First-principles data

SrCd2Sn2 (space group P21/m); r2SCAN+SOC; unit-cell volume (Z = 2): 282.1 Å³
HfZrIr2Co2Tl2 (space group P-4m2); DFT-HSE06; unit-cell volume: 136.0 Å³; number of atoms in the cell: 8; volume per atom: 17.00 Å³
Lu2H3Br2 (space group R-3m); r2SCAN+rVV10; unit-cell volume (hexagonal axes, Z = 3): 329.5 Å³
GaAl3B2P6 (space group Cm); PET-OMat-S (machine-learned potential); unit-cell volume: 420.1 Å³; number of formula units Z: 2
antimony selenoiodide (SbSeI) (space group Pnma); DFT-r2SCAN; unit-cell volume (12 atoms): 432.7 Å³
B4 magnesium selenide; DFT-PBE; unit-cell volume: 107.7 Å³; number of atoms in the cell: 4
CdInPSe (space group R3m); r2SCAN+D3(BJ)-ATM; unit-cell volume (hexagonal axes, 12 atoms): 322.3 Å³
SrZn3In (space group I4mm); DFT-r2SCAN; unit-cell volume (Z = 2): 220.4 Å³
Ba3Pd2Tl (space group P-3m1); DFT-r2SCAN; unit-cell volume: 190.7 Å³; number of atoms in the cell: 6; volume per atom: 31.79 Å³
ZrGe2O6 (space group P42/mnm); r2SCAN+rVV10; unit-cell volume (Z = 2): 187.6 Å³
Pb2(BF4)F3 (space group P3); DFT-PBE; unit-cell volume (10 atoms): 202.6 Å³; volume per atom: 20.26 Å³
Ba2CoMoO6 (space group Fm-3m); vdW-DF2; unit-cell volume: 570.6 Å³; number of atoms in the cell: 40
KMnP (space group P4/nmm); PET-OMat-S (machine-learned potential) (remark: not the ground state); unit-cell volume: 154.6 Å³; number of atoms in the cell: 6
D022 VNi3 (space group I4/mmm); SevenNet-l3i5 (machine-learned potential); unit-cell volume (Z = 2): 89.19 Å³
spinel cadmium indate; MACE-MPA-0+D3(BJ) (machine-learned potential); unit-cell volume (56 atoms): 794.0 Å³
Y3Au4Ge2Si2 (space group Immm); DFT-r2SCAN; unit-cell volume: 427.5 Å³; number of formula units Z: 2
Na5AuO2Te (space group P4/mmm); DFT-r2SCAN; unit-cell volume (Z = 1): 191.7 Å³
TaNb3N4 (space group Imm2); MACE-MPA-0 (machine-learned potential); unit-cell volume (16 atoms): 173.7 Å³; volume per atom: 10.86 Å³
Ba2SiO4 (space group Fddd); optB88-vdW; unit-cell volume (Z = 8): 979.5 Å³; volume per atom: 17.49 Å³
BiPaO4 (space group I41/amd); DFT-HSE06; unit-cell volume: 323.5 Å³; number of formula units Z: 4
defect chalcopyrite cadmium thiogallate (space group I-4); DFT (LDA); unit-cell volume (14 atoms): 300.3 Å³
MgHg2Se2Te (space group Imm2); PET-OMat-S (machine-learned potential); unit-cell volume (Z = 2): 379.8 Å³
GaAlNSb (space group R3m); rev-vdW-DF2; unit-cell volume (hexagonal axes, 12 atoms): 220.9 Å³; volume per atom: 18.41 Å³
CdBe2Se2S (space group Cc); DFT-PBEsol; unit-cell volume: 455.1 Å³; number of formula units Z: 4
LaPdZnPb2 (space group I-4m2); WC; unit-cell volume: 241.2 Å³; number of atoms in the cell: 10
ZnGa2GeN4 (space group I-42m); r2SCAN+rVV10; unit-cell volume: 180.3 Å³; number of formula units Z: 2; volume per atom: 11.27 Å³
YCd4O(BO3)3 (space group Cm); LAK; unit-cell volume (36 atoms): 441.7 Å³
barium titanate (BaTiO3) (space group C2/c); SevenNet-0 (machine-learned potential); unit-cell volume (40 atoms): 733.8 Å³
Y3Zr2N4 (space group P-3m1); LAK; unit-cell volume: 141.0 Å³; number of atoms in the cell: 9
La3CuO5 (space group P-1); DFT-r2SCAN; unit-cell volume: 607.7 Å³; number of formula units Z: 4; volume per atom: 16.88 Å³
CuO2 (space group R-3m); rev-vdW-DF2; unit-cell volume (hexagonal axes, Z = 3): 89.55 Å³
CuCNSe (space group R3m); PET-OMat-S (machine-learned potential); unit-cell volume (hexagonal axes, 12 atoms): 242.1 Å³